Calculated properties

Al7PAs6 (R3m)
functional: GFN1-xTB (tight binding)
volume of the unit cell (hexagonal axes): 907.8 Å³
number of formula units Z: 3

MgZnSe2 (R3m)
functional: RPBE
volume of the unit cell (hexagonal axes, 12 atoms): 324.3 Å³

hexagonal ReB4 (P63/mmc)
functional: revPBE
volume of the unit cell (10 atoms): 81.70 Å³

rhombohedral CdZn4SeTe4 (R3m)
functional: DFT-r2SCAN
volume of the unit cell (hexagonal axes, 30 atoms): 858.7 Å³
volume per atom: 28.62 Å³

monoclinic Li4Re4O7SeF16 (Pm)
functional: r²SCAN+rVV10
volume of the unit cell (32 atoms): 409.0 Å³
volume per atom: 12.78 Å³

orthorhombic La3Y3Li3Mg2Al (Imm2)
functional: DFT-HSE06
volume of the unit cell (Z = 2): 679.6 Å³

tetragonal Ba8Y4CuW3O24 (I4/mmm)
functional: DFT-r2SCAN
volume of the unit cell: 1198 Å³
number of formula units Z: 2
volume per atom: 14.97 Å³

Rb3K3Zn4Sn3Se13 (R3m)
functional: HSE06+D3
volume of the unit cell (hexagonal axes, 78 atoms): 2643 Å³

zinc-blende SnGe
functional: DFT-r2SCAN
volume of the unit cell: 230.0 Å³
number of formula units Z: 4
volume per atom: 28.75 Å³

CoTi (Pm-3m)
functional: LAK
volume of the unit cell: 28.30 Å³
number of formula units Z: 1

monoclinic Sr2CaIn2As4 (C2/m)
functional: r²SCAN+rVV10
volume of the unit cell (18 atoms): 484.4 Å³

NiPtAs4 (P21/c)
functional: DFT-r2SCAN
volume of the unit cell: 204.4 Å³
number of formula units Z: 2

tetragonal Hf2Si3Ge5 (I-4m2)
functional: PET-MAD-S 1.6 (machine-learned potential)
volume of the unit cell: 483.5 Å³
number of formula units Z: 2
volume per atom: 24.17 Å³

CrRh2 (P63/mmc)
functional: SG4
volume of the unit cell (6 atoms): 76.93 Å³

orthorhombic TlAuSe (Cmcm)
functional: r²SCAN+rVV10
volume of the unit cell: 336.8 Å³
number of atoms in the cell: 12

tetragonal Ba4ScCrRu2O12 (P4/mmm)
functional: DFT-r2SCAN
volume of the unit cell: 260.6 Å³
number of formula units Z: 1

monoclinic Pt4GeSi3 (Pm)
functional: PET-OMat-S (machine-learned potential)
volume of the unit cell: 125.5 Å³
number of formula units Z: 1

NbSe2 (P63/mmc)
functional: PBE+D3(BJ)
volume of the unit cell (Z = 2): 123.5 Å³
volume per atom: 20.58 Å³

orthorhombic ZnSb (Pbca)
functional: rev-vdW-DF2
volume of the unit cell (16 atoms): 396.6 Å³

trigonal InGa4BN6 (P3m1)
functional: DFT-PBEsol
volume of the unit cell (12 atoms): 133.3 Å³

Ni3Sb4 (C2/m)
functional: N12
volume of the unit cell: 248.8 Å³
number of atoms in the cell: 14
volume per atom: 17.77 Å³

orthorhombic SrN6 (Fddd)
functional: PET-OMat-S (machine-learned potential)
volume of the unit cell (Z = 8): 874.9 Å³
volume per atom: 15.62 Å³

tetragonal Ru4PtAl5 (P4/mmm)
functional: r²SCAN+rVV10
volume of the unit cell: 133.4 Å³
number of atoms in the cell: 10

tetragonal Y3PdCd2 (P4/mmm)
functional: PET-OMat-S (machine-learned potential)
volume of the unit cell: 148.2 Å³
number of atoms in the cell: 6

triclinic Cu2B2O5 (P-1)
functional: DFT-HSE06
volume of the unit cell: 189.7 Å³
number of formula units Z: 2

tetragonal PdCu3 (I4/mmm)
functional: DFT-HSE06
volume of the unit cell: 102.4 Å³
number of formula units Z: 2

rhombohedral ScPt4Al3 (R-3m)
functional: DFT-r2SCAN
volume of the unit cell (hexagonal axes, 24 atoms): 375.6 Å³

K4IrO4 (I4/m)
functional: MACE-MPA-0+D3(BJ) (machine-learned potential)
volume of the unit cell: 323.7 Å³
number of atoms in the cell: 18

ScNb2Zn6 (P6/mmm)
functional: DFT-r2SCAN
volume of the unit cell: 141.3 Å³
number of formula units Z: 1

MgCu2-type ZrV2
functional: DFT-PBE
volume of the unit cell: 397.3 Å³
number of formula units Z: 8

tetragonal BaAg2BiAs (P4/nmm)
functional: DFT-r2SCAN
volume of the unit cell: 263.2 Å³
number of atoms in the cell: 10

Cs2Rb2IBr3 (Cm)
functional: DFT-PBEsol
volume of the unit cell: 721.4 Å³
number of formula units Z: 2